Computed values

r2SCAN+rVV10 predicts that Ce2Co3P2N2 in P4/nmm, #129 (remark: the magnetic order is undecided) has a site magnetic moment (max.) of 2.06 μB, a spontaneous magnetization of 0.30 T and an abs((N_↑ − N_↓)/(N_↑ + N_↓)) at E_F of 28 %.
r²SCAN predicts that Mn6SbO12 in R-3 has a site magnetic moment (max.) of 3.27 μB, a spontaneous magnetization of 0.00 T, an abs((N_↑ − N_↓)/(N_↑ + N_↓)) at E_F of 0.00 % and an energy by which FM order is favored over the best competing order of -10 meV per magnetic atom.
r2SCAN+U predicts that BaYCuFeO5 in P4/nmm, #129 has a site magnetic moment (max.) of 3.68 μB, a spontaneous magnetization of 0.00 T and an energy by which FM order is favored over the best competing order of -11 meV per magnetic atom.
r²SCAN predicts that Pb7Mn2Si6O21 in R3c, #161 has a site magnetic moment (max.) of 4.31 μB, a spontaneous magnetization of 0.00 T and an energy by which FM order is favored over the best competing order of -3 meV per magnetic atom.
r2SCAN+U+rVV10 predicts that W2MoO7 in Cmmm, #65 has a site magnetic moment (max.) of 1.21 μB, a spontaneous magnetization of 0.37 T, an abs((N_↑ − N_↓)/(N_↑ + N_↓)) at E_F of 100 % and an energy by which FM order is favored over the best competing order of 11 meV per magnetic atom.
r²SCAN gives Sc2Fe3Si3 in Im-3m, #229 a site magnetic moment (max.) of 2.08 μB, a spontaneous magnetization of 0.51 T, an abs((N_↑ − N_↓)/(N_↑ + N_↓)) at E_F of 50 % and an energy by which FM order is favored over the best competing order of 39 meV per magnetic atom.
r²SCAN gives Ho3Co2Ge4 in C2/m, #12 (remark: 4f moments left out) a site magnetic moment (max.) of 1.16 μB, a spontaneous magnetization of 0.00 T, an abs((N_↑ − N_↓)/(N_↑ + N_↓)) at E_F of 0.00 % and an energy by which FM order is favored over the best competing order of -18 meV per magnetic atom.
r²SCAN gives ScZrTi in P-6m2, #187 (remark: the magnetic order is undecided) a site magnetic moment (max.) of 0.48 μB, a spontaneous magnetization of 0.00 T, an abs((N_↑ − N_↓)/(N_↑ + N_↓)) at E_F of 0.00 % and an energy by which FM order is favored over the best competing order of -1.9 meV per magnetic atom.